First-principles data

CrNb3(110) (space group Fm-3m, #225), 9.0-Å-thick slab / HISS / mean density of states in a window of roughly ±0.2 eV centred on EF 0.910 states/eV per atom
Ni2Cu2In5Bi (space group P3m1) / HSE06 / mean density of states in a window of roughly ±0.2 eV centred on EF 0.273 states/eV per atom
Pt3Ag5 (space group P4/mmm) / r²SCAN+rVV10 (remark: doubtful) / mean density of states in a window of roughly ±0.2 eV centred on EF 0.681 states/eV per atom
Hf5Pb (space group Cmmm, #65), with the lattice vectors of Nb5Pb / PBEsol / mean density of states in a window of roughly ±0.2 eV centred on EF 1.193 states/eV per atom
Au3Lu(100) (space group Pmmn, #59), 4.9-Å-thick slab / HISS+SOC / mean density of states in a window of roughly ±0.2 eV centred on EF 0.260 states/eV per atom
2H-tantalum diselenide (space group P6_3/mmc, #194), under uniaxial strain of -3% in the [11-20] direction / r²SCAN+D3(BJ) / mean density of states in a window of roughly ±0.2 eV centred on EF 0.760 states/eV per atom / strain-induced change in total energy 9.846 meV atom⁻¹ / applied uniaxial stress (σ > 0 for tension) -4.974 GPa
AuCdY4Zn2 (space group Pmm2, #25), biaxially strained by +1.5% in the (100) plane / vdW-DF-cx / mean density of states in a window of roughly ±0.2 eV centred on EF 0.906 states/eV per atom
MoV2S6 (space group R-3) / r²SCAN+rVV10 / mean density of states in a window of roughly ±0.2 eV centred on EF 0.566 states/eV per atom
RuAgCu2 (space group P2/m), +2.4% biaxial strain in the (001) plane / OFR2 / mean density of states in a window of roughly ±0.2 eV centred on EF 0.513 states/eV per atom / mean carrier speed at the Fermi energy 4.556 10⁵ m/s / strain-induced change in total energy 16.93 meV atom⁻¹ / mean in-plane stress σ∥ (positive = tensile) 7.929 GPa
Ga3Zn7 (space group P-1, #2) / LDA / mean density of states in a window of roughly ±0.2 eV centred on EF 0.285 states/eV per atom
blue gold (AuIn2) / r2SCAN / mean density of states in a window of roughly ±0.2 eV centred on EF 0.331 states/eV per atom / mean carrier speed at the Fermi energy 12.17 10⁵ m/s / unscreened plasma energy averaged over polarisation directions 7.532 eV / ρ0λ averaged over transport directions 11.16 10⁻¹⁶ Ω m²
As2LaNi (space group P4/nmm, #129), biaxially strained by +2% in the (001) plane, cell otherwise fixed / r2SCAN / mean density of states in a window of roughly ±0.2 eV centred on EF 0.708 states/eV per atom / strain-induced change in total energy 8.118 meV atom⁻¹ / mean in-plane stress σ∥ (positive = tensile) 2.981 GPa